Simulation summary

Q: What does MACE-MPA-0+D3(BJ) (machine-learned potential) give for rhombohedral Lu6MoO12 in R-3?
A: The compression modulus is 156 GPa.